With PBEsol+DMFT, we obtain for the (110) surface plane of NiB [I4_1/amd, #141] (4.1 Å slab) a Sommerfeld coefficient of 1.948 mJ/(mol K²). Calculations on HfFe2B2 [I4/mmm, #139] ((001)-plane biaxial strain: -0.75%) with PBEsol+DMFT yield a Sommerfeld coefficient of 29.160 mJ/(mol K²). Calculations on Mo2RuNiSi2 [F-43m, #216] with PBEsol+DMFT yield a Sommerfeld coefficient of 23.718 mJ/(mol K²). Calculations on RhCu4Ag4 [I4/mmm, #139] with PBEsol+DMFT yield a Sommerfeld coefficient of 8.631 mJ/(mol K²). With PBEsol+DMFT, we obtain for VAu [P4/mmm, #123] a Sommerfeld coefficient of 11.416 mJ/(mol K²). Calculations on Ni8Cu [I4/mmm, #139] with PBEsol+DMFT yield a Sommerfeld coefficient of 180.18 mJ/(mol K²). Calculations on Mg2Hg2Zn3CuS8 [Pm, #6] with PBEsol+DMFT yield a Sommerfeld coefficient of 15.82 mJ/(mol K²). With PBEsol+DMFT, we obtain for Ti2Ag [I4/mmm, #139] (uniaxial strain ε = +1.5% along [100]) a Sommerfeld coefficient of 4.359 mJ/(mol K²). With PBEsol+DMFT, we obtain for Ta2VFe3 [R-3m, #166] ((0001)-plane biaxial strain: +1.5%) a Sommerfeld coefficient of 28.512 mJ/(mol K²). Calculations on Sr2NbO4 [I4/mmm] with PBEsol+DMFT yield a Sommerfeld coefficient of 13.160 mJ/(mol K²). Calculations on Ba2CuAuO4 [P4/mmm] with PBEsol+DMFT (remark: doubtful: the run may have ended in a false, metastable or unconverged electronic or spin state) yield a Sommerfeld coefficient of 24.000 mJ/(mol K²). With PBEsol+DMFT, we obtain for RhPt2Pd [P4/mmm, #123] a Sommerfeld coefficient of 20.572 mJ/(mol K²). With PBEsol+DMFT, we obtain for CoPtSi4 [P4/mmm, #123] a Sommerfeld coefficient of 3.084 mJ/(mol K²). With PBEsol+DMFT, we obtain for TaNbWMo [P4mm, #99] a Sommerfeld coefficient of 5.448 mJ/(mol K²). Calculations on L12 Pd3Au with PBEsol+DMFT yield a Sommerfeld coefficient of 16.160 mJ/(mol K²). Calculations on the (10-10) surface of beta-Cr2N [P-31m] (8.2 Å film) with PBEsol+DMFT yield a Sommerfeld coefficient of 8.841 mJ/(mol K²). With PBEsol+DMFT, we obtain for MnInAl [Pmmm, #47] a Sommerfeld coefficient of 45.30 mJ/(mol K²). Calculations on CrCo [Pmma, #51] with PBEsol+DMFT yield a Sommerfeld coefficient of 6.508 mJ/(mol K²). With PBEsol+DMFT, we obtain for MnCoB2 [Pmc2_1, #26] (under 6 GPa) a Sommerfeld coefficient of 15.608 mJ/(mol K²). Calculations on Fe4CuAl5 [P4/mmm] with PBEsol+DMFT yield a Sommerfeld coefficient of 41.11 mJ/(mol K²). Calculations on Sc2MoB6 [P6/mmm, #191] with PBEsol+DMFT yield a Sommerfeld coefficient of 3.618 mJ/(mol K²). Calculations on WRu [Pmma, #51] with PBEsol+DMFT yield a Sommerfeld coefficient of 4.948 mJ/(mol K²). Calculations on Y3NiLi2Al3 [P-62m] with PBEsol+DMFT yield a Sommerfeld coefficient of 22.383 mJ/(mol K²). With PBEsol+DMFT, we obtain for Ti2RuZn [P4/mmm, #123] a Sommerfeld coefficient of 4.148 mJ/(mol K²). With PBEsol+DMFT, we obtain for CoB [P-6m2, #187] a Sommerfeld coefficient of 3.002 mJ/(mol K²). As measured, CoB (Pnma) has a Sommerfeld coefficient of 0.66 mJ/(mol K²). Calculations on Ta3Pd2 [I4/mmm, #139] ((100)-plane biaxial strain: -3%) with PBEsol+DMFT yield a Sommerfeld coefficient of 8.160 mJ/(mol K²). With PBEsol+DMFT, we obtain for Hf2Co [I4/mcm, #140] a Sommerfeld coefficient of 8.493 mJ/(mol K²). With PBEsol+DMFT, we obtain for Zr3RuZn2 [P4/mmm, #123] a Sommerfeld coefficient of 5.202 mJ/(mol K²). Calculations on ZrNbAl4 [F-43m, #216] ((001)-plane biaxial strain: -0.5%) with PBEsol+DMFT yield a Sommerfeld coefficient of 5.226 mJ/(mol K²). With PBEsol+DMFT, we obtain for Ba2CuO3 [Immm, #71] a Sommerfeld coefficient of 1.980 mJ/(mol K²). With PBEsol+DMFT, we obtain for CdHfPd2 [Fm-3m, #225] a Sommerfeld coefficient of 5.728 mJ/(mol K²). Calculations on Ti2Ge [I4/mcm] with PBEsol+DMFT yield a Sommerfeld coefficient of 4.026 mJ/(mol K²).